formula & symmetry & theory & permittivity at 633 nm (ε1) & permittivity at 633 nm (ε2) \\
\hline
Mn5Si3-type Zr5Si3 & - & DFT-r2SCAN & 2.7 & 22 \\
AuHf2Si2 & P4/mbm & DFT-r2SCAN & 8.1 & 23 \\
Ir2Nd & Fd-3m & DFT-r2SCAN & -13 & 36 \\
Rh3MgCa2 & P63/mmc & DFT-r2SCAN & 0.46 & 19 \\